When Mg2ScTaO6 [R3] is calculated with r²SCAN, the dimensionless Fröhlich coupling strength for electrons is 4.19, the stabilisation energy of the electron polaron is 378 meV, the Fröhlich α (holes) is 3.76, the polaronic binding energy of a hole is 338 meV and the mean longitudinal optical phonon energy is 85 meV.